DFT results

1. Lu₂Si₂O₇ (lutetium pyrosilicate) [C2/m, #12], N substituting for O (N(O)), Wyckoff position 2c at (0, 0, 0.5), growth conditions giving the defect its lowest formation energy: r2SCAN with HSE06 band edges charge-state 0 formation energy (E_F at the VB maximum) 2.21 eV, charge-state -1 formation energy (E_F at the VB maximum) 5.09 eV
2. Hg₂(AsO₄)F [C2/c, #15], Li substituting for Hg (Li(Hg)), 8f position, fractional coordinates 0.15, 0.39, 0.84, with the compound's decomposition products as reservoirs: r2SCAN with HSE06 band edges (remark: further charges may be stable) charge-state 0 formation energy (E_F at the VB maximum) 1.82 eV, charge-state -1 formation energy (E_F at the VB maximum) 2.55 eV
3. ordered Mg₀.₁₂₅Zn₀.₈₇₅O [P3m1, #156], Ce substituting for Zn (Ce(Zn)), Wyckoff 1b, x = 1/3, y = 2/3, z = 0.5, at the chemical potential limit most favourable to the defect: r2SCAN with HSE06 band edges (remark: further charges may be stable) charge-state +2 formation energy (E_F at the VB maximum) -2.78 eV, charge-state +1 formation energy (E_F at the VB maximum) -1.07 eV
4. Cd2ZnS3 [Imm2], Zn vacancy, in the growth that favours it most: r2SCAN with HSE06 band edges (remark: further charges may be stable) charge-state -2 formation energy (E_F at the VB maximum) 4.40 eV
5. KSb (potassium antimonide) [P2₁/c, #14], vacancy on the K sublattice (V(K)), site 4e, (x, y, z) = (0.24, 0.67, 0.53), μ limit with the lowest defect E_form: r2SCAN+rVV10 with HSE06 band edges (remark: further charges may be stable) charge-state 0 formation energy (E_F at the VB maximum) 1.02 eV, charge-state -1 formation energy (E_F at the VB maximum) 1.11 eV
6. BiCdS2Br [C2/m], Bi on Cd's site, site 2c at 0 0 0.5, in the growth that favours it most: r2SCAN with HSE06 band edges (remark: further charges may be stable) charge-state +3 formation energy (E_F at the VB maximum) -0.95 eV, charge-state +1 formation energy (E_F at the VB maximum) -1.49 eV, charge-state 0 formation energy (E_F at the VB maximum) 1.09 eV
7. InAsS₃ [Pnma, #62], In on the As site (In(As)), at the chemical potential limit most favorable to the defect: r2SCAN+rVV10 with HSE06 band edges (remark: further charges may be stable) charge-state 0 formation energy (E_F at the VB maximum) 0.37 eV, charge-state -2 formation energy (E_F at the VB maximum) 4.50 eV
8. PdGeO₄ [C2/m, #12], Pd interstitial (Pdᵢ), chemical potential limit: equilibrium with host decomposition phases: r2SCAN+rVV10 with HSE06 band edges (remark: further charges may be stable) charge-state +2 formation energy (E_F at the VB maximum) -1.57 eV, charge-state +1 formation energy (E_F at the VB maximum) 0.71 eV